1. scheelite SrWO4 (I41/a), interstitial Sr, in the growth that favours it most: r2SCAN with HSE06 band edges (remark: further charges may be stable) formation energy E_f of the defect with charge +2 for a Fermi level at the top of the valence band -3.29 eV, formation energy E_f of the defect with charge +1 for a Fermi level at the top of the valence band 0.76 eV, formation energy E_f of the defect with charge 0 for a Fermi level at the top of the valence band 5.58 eV
2. H-type La2Si2O7 (P-1), C on O's site, site 2i at 0.3 0.9 0.98, in the growth that favours it most: r2SCAN with HSE06 band edges (remark: further charges may be stable) formation energy E_f of the defect with charge +4 for a Fermi level at the top of the valence band -7.91 eV, formation energy E_f of the defect with charge +3 for a Fermi level at the top of the valence band -5.21 eV, formation energy E_f of the defect with charge +2 for a Fermi level at the top of the valence band -2.28 eV, formation energy E_f of the defect with charge +1 for a Fermi level at the top of the valence band 0.57 eV, formation energy E_f of the defect with charge 0 for a Fermi level at the top of the valence band 3.73 eV, formation energy E_f of the defect with charge -1 for a Fermi level at the top of the valence band 6.95 eV